With r2SCAN+SOC, we obtain for In2Te5(I) (Cc) (remark: The undoped crystal's own electrons and holes change the coefficient by 10 μV/K or more up to 10¹⁸ per cm³ at 900 K, and the second set's often at heavier doping and lower temperature too. Those values hang on the gap, and on giving electrons and holes the same relaxation time. r2SCAN usually makes a gap too narrow. HSE06 gives these bands a gap of 1.22 eV) a S_undoped(600 K) of -248 μV/K and a S_undoped(900 K) of -182 μV/K.